Calculated properties

HfAuIn2 [P4/mmm] | DFT (r2SCAN) | absorption cross section per unit volume of a small sphere in water from 400 to 700 nm: 12 μm²/μm³ | absorption cross section per unit volume of a small sphere in water from 700 to 1350 nm: 5.3 μm²/μm³
TaMnFeCo [F4̄3m] | DFT (r2SCAN) | absorption cross section per unit volume of a small sphere in water from 400 to 700 nm: 9.4 μm²/μm³ | absorption cross section per unit volume of a small sphere in water from 700 to 1350 nm: 3.8 μm²/μm³
Y2MgCu4Ga3 [P-4m2] | DFT (r2SCAN) | absorption cross section per unit volume of a small sphere in water from 400 to 700 nm: 28 μm²/μm³ | absorption cross section per unit volume of a small sphere in water from 700 to 1350 nm: 4.0 μm²/μm³
Sc₄Hf₄Zr [C2/m] | DFT (r2SCAN) | absorption cross section per unit volume of a small sphere in water from 400 to 700 nm: 15 μm²/μm³ | absorption cross section per unit volume of a small sphere in water from 700 to 1350 nm: 4.9 μm²/μm³
MnB₄ [Pnnm] | DFT (r2SCAN) | absorption cross section per unit volume of a small sphere in water from 400 to 700 nm: 7.9 μm²/μm³ | absorption cross section per unit volume of a small sphere in water from 700 to 1350 nm: 4.1 μm²/μm³
SrPdSn [P21/c] | DFT (r2SCAN) | absorption cross section per unit volume of a small sphere in water from 400 to 700 nm: 24 μm²/μm³ | absorption cross section per unit volume of a small sphere in water from 700 to 1350 nm: 5.5 μm²/μm³
Y₄RuAg₃ [P4/mmm] | DFT (r2SCAN) | absorption cross section per unit volume of a small sphere in water from 400 to 700 nm: 27 μm²/μm³ | absorption cross section per unit volume of a small sphere in water from 700 to 1350 nm: 8.1 μm²/μm³
Y2PtGe [P21/m] | DFT (r2SCAN) | absorption cross section per unit volume of a small sphere in water from 400 to 700 nm: 20 μm²/μm³ | absorption cross section per unit volume of a small sphere in water from 700 to 1350 nm: 4.8 μm²/μm³